Calculated properties

rigid-ion Morse (force field) gives monoclinic ordered Si$_{0.75}$Ge$_{0.25}$O$_{2}$ (C2) a conventional cell volume of 347.7 Å³ and a number of atoms in the cell of 24.

r2SCAN+rVV10 predicts that trigonal Ca1 Cd1 Cl6 Mg1 (P$\bar{3}$1c) has a conventional cell volume (Z = 2) of 436.1 Å³.

DFT (r2SCAN) gives Ba2PtNiS6 (Fm-3m) a conventional cell volume (40 atoms) of 854.2 Å³.

PET-MAD-S 1.6 (machine-learned potential) predicts that monoclinic Al3 Ca2 Ir2 (C2/m) has a conventional cell volume of 278.7 Å³ and a number of formula units Z of 2.

r2SCAN+rVV10 predicts that triclinic C$_{10}$H$_{17}$N$_{3}$O$_{6}$ (P$\bar{1}$) has a conventional cell volume of 631.4 Å³ and a number of atoms in the cell of 72.

PET-OMat-S (machine-learned potential) gives PdF3 (R-3c) a conventional cell volume (hexagonal axes, 24 atoms) of 330.2 Å³.

MACE-MPA-0 (machine-learned potential) gives monoclinic ordered Ag$_{2}$Si$_{0.5}$Ge$_{0.5}$Te$_{3}$ (Cm) a conventional cell volume of 772.5 Å³ and a number of atoms in the cell of 24.

DFT (r2SCAN) predicts that rhombohedral Ge1 Mn2 Rh4 Sn1 (R$\bar{3}$m) has a conventional cell volume (hexagonal axes) of 348.5 Å³ and a number of formula units Z of 3.

N12 gives cubic Al2 N1 Sc6 (Fm$\bar{3}$m) a conventional cell volume (Z = 4) of 682.4 Å³.

rSCAN gives trigonal Cd1 S2 Zn1 (P3m1) a conventional cell volume of 88.95 Å³ and a number of formula units Z of 1.

rev-vdW-DF2 gives orthorhombic As1 B3 In2 N4 (Imm2) a conventional cell volume of 232.3 Å³ and a number of atoms in the cell of 20.

DFT (r2SCAN) predicts that Gd2MgNi2 (P4/mbm) has a conventional cell volume of 204.7 Å³ and a number of atoms in the cell of 10.

hybrid DFT (HSE06) gives FeB-type hafnium monosilicide a conventional cell volume (8 atoms) of 135.9 Å³.

DFT (PBEsol) predicts that rhombohedral Nb1 O4 Sn1 (R$\bar{3}$m) has a conventional cell volume (hexagonal axes) of 193.4 Å³ and a number of formula units Z of 3.

BLYP gives rhombohedral Bi2 O6 Sr1 Ti1 (R32) a conventional cell volume (hexagonal axes, Z = 3) of 536.9 Å³ and a volume per atom of 17.90 Å³.

DFT (PBEsol) predicts that zinc selenide has a conventional cell volume of 179.2 Å³, a number of formula units Z of 4 and a volume per atom of 22.40 Å³.